Computed values

| Crystal | Symmetry | Theory | Result |
|---|---|---|---|
| Ba2AgGe2 | Cmcm, orthorhombic | PBE | conventional cell volume 620.6 Å³; number of atoms in the cell 20; volume per atom 31.03 Å³ |
| Sn2PtS6 | C2/m, monoclinic | MACE-MPA-0+D3(BJ) (machine-learned potential) | conventional cell volume 378.8 Å³; number of formula units Z 2 |
| Ti4O6NF | Cm, monoclinic | r2SCAN+U | conventional cell volume (Z = 2) 258.7 Å³; volume per atom 10.78 Å³ |
| Ru4AgRh3Co6 | Pm, monoclinic | SevenNet-l3i5 (machine-learned potential) | conventional cell volume 185.5 Å³; number of atoms in the cell 14 |